Task: estimate the BEEF-vdW result for antiperovskite manganese copper nitride (remark: not the ground state).
Answer: theoretical band gap 0.00 eV

Task: estimate the r²SCAN+U result for PuMnRa2O6 (Fm-3m).
Answer: nearest-neighbour Mn–O distance 1.96 Å, nearest-neighbour Pu–O distance 2.23 Å and nearest-neighbour Ra–O distance 2.97 Å

Q: What does r2SCAN meta-GGA give for Al3Ga2InSb6 (P3m1)?
A: The heat of formation is -0.24 eV atom⁻¹.

Task: estimate the r²SCAN+U result for NpNaP2O7 (C2).
Answer: average net Bader charge per Na atom 0.91 e, average net Bader charge per Np atom 2.31 e, average net Bader charge per P atom 3.88 e and average net Bader charge per O atom -1.57 e

Q: What does r²SCAN with spin–orbit coupling give for holes in the valence band of dysprosium antimonide (DySb) (Fm-3m) (remark: The undoped crystal's own electrons and holes change the coefficient by 10 μV/K or more up to 10²¹ per cm³ at 300 K, up to 10²¹ at 600 K and up to 10²¹ at 900 K, and the second set's often at heavier doping and lower temperature too. Those values, of which some even have their sign reversed, hang on the overlap, and on giving electrons and holes the same relaxation time. r2SCAN can close a real gap. In the DFT code and without spin-orbit coupling, HSE06 gives these bands no gap)?
A: The thermopower at 900 K for a doping level of 1e+18 cm⁻³ is -18 uV/K, the thermopower at 900 K for a doping level of 1e+19 cm⁻³ is -18 uV/K, the thermopower at 900 K for a doping level of 1e+20 cm⁻³ is -16 uV/K and the thermopower at 900 K for a doping level of 1e+21 cm⁻³ is 10 uV/K.

Q: What does MS-PBEl give for CeLi2In (Fm-3m)?
A: The mean density of states in a window of roughly ±0.4 eV centred on EF is 1.212 states/eV per atom, the spin polarisation near the Fermi level is 71.32 % and the maximum atom-resolved spin moment is 0.885 Bohr magnetons.

Q: What does r²SCAN+rVV10 give for CrSbS3 (P21/m)?
A: The stiffness matrix element C44 is 9.0 GPa, the stiffness matrix element C55 is 12.8 GPa, the stiffness matrix element C66 is 38.6 GPa, the stiffness matrix element C15 is 0.0 GPa, the stiffness matrix element C25 is -1.0 GPa and the stiffness matrix element C35 is 0.0 GPa.

Task: estimate the r²SCAN+U result for V2MgK3F9 (P-3m1).
Answer: hull distance 0.0 meV per atom and volumetric mass density 3.37 g/cm³

Q: What does r2SCAN meta-GGA give for Ag7Sc (Fm-3m)?
A: The per-atom electron population of the occupied Sc(3d) states is 1.8, the occupied Sc 3d band center relative to the Fermi level is -2.43 eV, the per-atom electron population of the occupied Ag(4d) states is 9.8 and the occupied Ag 4d band center relative to the Fermi level is -4.91 eV.

Q: What does r²SCAN with HSE06 band edges give for Sn on the In site in orthorhombic silver indium sulfide?
A: The unpaired-spin count for q = +1 is 0.00, the unpaired-spin count for q = 0 is 1 and the unpaired-spin count for q = -1 is 0.00.

Task: estimate the r2SCAN meta-GGA result for Ti3AuC (Cmcm).
Answer: heat of formation -0.69 eV atom⁻¹

Q: What does r2SCAN meta-GGA give for CsPaV2O7 (P4/mmm)?
A: The effective mass of holes in the a–b plane is 5.6 m_0.

Q: What does r2SCAN meta-GGA give for Ga4LaBa (Immm)?
A: The lightness in the CIE L*a*b* color space is 71, the a* (CIELAB colour) is -1, the color parameter b* is -4 and the CIELAB chroma C* is 4.

Q: What does r2SCAN meta-GGA give for BaCa2Mg (P4mm)?
A: The atomic volume is 42.5 A^3/atom.

Task: estimate the r2SCAN meta-GGA result for In3Pd6Mn (P21/m).
Answer: magnetic moment 0.00 μ_B/atom

Task: estimate the r2SCAN meta-GGA result for MoPt2O7 (P-1).
Answer: heat of formation -1.17 eV atom⁻¹

Task: estimate the PBEsol+DMFT result for NiRu2IrLa2 (C2/m).
Answer: long-time d-shell moment in the paramagnet (maximum over sites) 0.160 Bohr magnetons, max. instantaneous d moment 1.560 Bohr magnetons and mass enhancement m*/m 1.207

Q: What does r2SCAN meta-GGA give for ZnPt12Co3 (P4/mmm)?
A: The EFG Vzz (Zn) is 0.21 ×10²¹ V/m², the asymmetry parameter η of the Zn EFG tensor is 0.00, the absolute value of the nuclear quadrupole coupling constant of zinc is 0.619 MHz and the position of the highest-frequency peak in the zinc NQR spectrum is 0.186 MHz.

Q: What does r2SCAN meta-GGA give for ZnCu2SiTe2S2 (Fmm2)?
A: The high-frequency edge of the phonon DOS is 444 1/cm, the highest LO phonon frequency at Γ is 444 1/cm, the mean phonon frequency is 183 1/cm, the Debye temperature from the first moment of the phonon density of states is 351 K, the largest gap in the phonon spectrum is 73 1/cm and the zero-point vibrational energy is 34.0 meV per atom.

Task: estimate the HSE06 hybrid DFT result for TiSn2HfS8 (C2/m) ((001)-plane biaxial strain: +3.6%, cell clamped out of plane).
Answer: mean nearest-neighbor separation 2.511 Å, min. Ti–1NN distance 2.454 Å and longest Ti–X distance (X = first-shell neighbor) 2.520 Å

Q: What does r²SCAN+U give for AuCoNa4O5 (Cmcm)?
A: The B/G ratio is 2.34, the compressional wave velocity is 4.69 km s⁻¹, the transverse sound velocity is 2.44 km s⁻¹, the Debye sound velocity vD is 2.73 km s⁻¹, the T_Debye is 347 K and the κ_min is 0.97 W/m·K.

Task: estimate the HSE06 hybrid DFT result for N on Te's site in SrCuTeF (P4/nmm).
Answer: acceptor level (0/1-) above Ev 0.57 eV and acceptor level (0/1-) below Ec 1.98 eV

Task: estimate the HSE06 hybrid DFT result for Al3Ga5NSb7 (Pmm2).
Answer: mean density of states in a window of roughly ±0.4 eV centred on EF 0.072 states/eV per atom

Q: What does r²SCAN+rVV10 give for Rb3K2AuSb2 (R-3m)?
A: The electron density-of-states effective mass is 0.23 m_0, the effective conduction band density of states (300 K) is 2.7e+18 per cm³, the energy offset of the second conduction band from the first is 0.92 eV, the hole effective mass is 1.9 m_0, the valence band DOS mass is 4.2 m_0 and the 300 K effective density of valence-band states NV is 2.1e+20 per cm³.